Calculated properties

DFT-r2SCAN predicts that In3AlGa2P3As3 (P31m) has a unit cell volume (12 atoms) of 290.8 Å³ and a volume per atom of 24.24 Å³.

r2SCAN+rVV10 gives UTl2RbSe4 (P2/m) a unit cell volume of 254.2 Å³ and a number of formula units Z of 1.